| crystal | space group | system | method | remark | result |
|---|---|---|---|---|---|
| Al6PAs3Sb2 | #156 | neutral vacancy on the aluminum sublattice (site 6 of 6), 48-atom supercell | SOGGA | doubtful: the moment doesn't fit the electron count, so bands are partly filled on this k-mesh | net spin moment of the cell 0.519 μB; largest spin moment on one atom 0.034 μB |
| Sr3IrO6 | #148 | nitrogen incorporated on the oxygen sublattice (site 1 of 2), on 1 of 24 sublattice sites | PBEsol | not the ground state | net spin moment of the cell 9 μB; largest spin moment on one atom 1.275 μB |
| HgZn3S3Te | P3m1 | P substituting for S (next to 3 Hg and 1 Zn), 1 in 12 | GAM | doubtful: the moment doesn't fit the electron count, so bands are partly filled on this k-mesh | net spin moment of the cell 0.559 μB; largest spin moment on one atom 0.053 μB |
| InSb2S4F | - | germanium incorporated on the antimony sublattice (5-fold site) in a sheet, on 1 of 8 sublattice sites | PBEsol | - | net spin moment of the cell 1 μB; largest spin moment on one atom 0.193 μB |
| ordered In0.25Al0.75P | #160 | neutral vacancy on the aluminum sublattice (site 1 of 3), 32-atom supercell | PBEsol | doubtful: the moment doesn't fit the electron count, so bands are partly filled on this k-mesh | net spin moment of the cell 1.222 μB; largest spin moment on one atom 0.165 μB |
| L12 Ni3Fe | #221 | germanium incorporated on the nickel sublattice, on 1 of 24 sublattice sites | optB86b-vdW | doubtful | net spin moment of the cell 36.54 μB |
| 2H-barium nickel trioxide | #194 | selenium incorporated on the nickel sublattice, on 1 of 6 sublattice sites | LDA | - | net spin moment of the cell 2 μB; largest spin moment on one atom 0.617 μB |
| LiYPo2 | #166 | neutral vacancy on the yttrium sublattice, 28-atom supercell | r²SCAN | doubtful | net spin moment of the cell 1 μB |
| Li2FeBr4 | #65 | neutral vacancy on the lithium sublattice, 28-atom supercell | PBEsol | - | net spin moment of the cell 17 μB; largest spin moment on one atom 3.594 μB |
| CaFeTaO5 | #15 | neutral vacancy on the oxygen sublattice (site 1 of 3), 32-atom supercell | PBEsol+SOC | doubtful | net spin moment of the cell 0.105 μB; largest spin moment on one atom 3.651 μB; largest orbital moment on one atom, in size 0.114 μB |
| zircon (ZrSiO4) | - | chromium incorporated on the silicon sublattice, on 1 of 8 sublattice sites | r2SCAN+rVV10 | - | net spin moment of the cell 2 μB; largest spin moment on one atom 1.552 μB |
| hexagonal WO3 | P6/mmm | Cu substituting for W, 11.1% Cu | BEEF-vdW | doubtful: the moment doesn't fit the electron count, so bands are partly filled on this k-mesh | net spin moment of the cell 3.89 μB; largest spin moment on one atom 0.967 μB |
| In7N2PAs4 | Imm2 | Sn substituting for In (site 1 of 7), 7.14% Sn | LDA | doubtful | net spin moment of the cell 0.002 μB; largest spin moment on one atom 0.000 μB |
| Li3RuO4 | #13 | neutral vacancy on the oxygen sublattice (next to 4 Li and 2 Ru), 32-atom supercell | BEEF-vdW | - | net spin moment of the cell 0.000 μB; largest spin moment on one atom 1.875 μB |
| LiYB4H16 | #111 | neutral native hydrogen interstitial, 44-atom supercell | r2SCAN+rVV10 | - | net spin moment of the cell 1 μB; largest spin moment on one atom 0.352 μB |
| SrSn2Te3 | #26 | neutral tellurium-on-tin antisite (6-fold site), 24-atom supercell | r²SCAN | - | net spin moment of the cell 2 μB; largest spin moment on one atom 0.624 μB |
| SeS | P212121 | Cl substituting for S (site 2 of 2), 1 in 16 | rVV10 | - | net spin moment of the cell 1 μB; largest spin moment on one atom 0.289 μB |
| MgBeZn2Te4 | #156 | gallium incorporated on the zinc sublattice (site 1 of 2), on 1 of 8 sublattice sites | PBEsol | doubtful: the moment doesn't fit the electron count, so bands are partly filled on this k-mesh | net spin moment of the cell 0.547 μB; largest spin moment on one atom 0.115 μB |
| MgMn2Cl6 | #12 | neutral vacancy on the chlorine sublattice (next to 2 Mg and 1 Mn), 36-atom supercell | r2SCAN+rVV10 | not the ground state; doubtful: the run may have ended in a false, metastable or unconverged electronic or spin state | net spin moment of the cell 39 μB |
| Ba3Au2Zn2As4 | #164 | cadmium incorporated on the gold sublattice, on 1 of 6 sublattice sites | r2SCAN0 | doubtful | net spin moment of the cell 0.500 μB; largest spin moment on one atom 0.048 μB |
| Cu2HgSiS4 | Pmn21 | Tl substituting for Hg, 1 in 4 | r²SCAN | - | net spin moment of the cell 0.946 μB; largest spin moment on one atom 0.150 μB |
| Li2CeN2 | P-3m1 | O substituting for N, 1 in 12 | PBEsol | - | net spin moment of the cell 1 μB; largest spin moment on one atom 0.272 μB |
| CsCdZn3As3 | #25 | neutral native zinc interstitial, 32-atom supercell | r²SCAN | doubtful | net spin moment of the cell 0.296 μB; largest spin moment on one atom 0.071 μB |
| Ba5V5O14 | #164 | arsenic incorporated on the oxygen sublattice (2-fold site), on 1 of 14 sublattice sites | r2SCAN+D3(BJ)-ATM | - | net spin moment of the cell 6 μB; largest spin moment on one atom 1.794 μB |